Task: estimate the r2SCAN+rVV10 result for a self-trapped hole (STH) in CdAlAsSe (R3m) (remark: no self-trapped carrier was found).
Answer: energy gain of the trapped state over the delocalized state 0.00 eV